Calculations on the AlGaN (93.75% Al)–AlGaN (62.5% Al) heterointerface, strained to AlN (0001) with HSE06 + spin-orbit coupling (remark: this method failed a lab check: barrier for holes) yield a VBO (Al0.9375Ga0.0625N − Al0.625Ga0.375N) of -0.280 eV.